Computed values

formula & theory & remark & result \\
\hline
HfSe2 on SnS & r2SCAN+rVV10 with HSE06 band edges & this method failed a lab check: barrier for holes & VBO (SnS − HfSe2) 0.612 eV \\
PtTe2/ZrNI heterobilayer & r2SCAN+rVV10 with HSE06 band edges & this method failed a lab check: barrier for holes & VBO (ZrNI − PtTe2) -0.880 eV \\
PdSe2 on WSe2 & r2SCAN+rVV10 with HSE06 band edges & this method failed a lab check: barrier for holes & VBO (WSe2 − PdSe2) 0.686 eV \\
ZrSe2/HgI2 heterobilayer & r2SCAN+rVV10 with HSE06 band edges & this method failed a lab check: barrier for holes & VBO (HgI2 − ZrSe2) -0.470 eV \\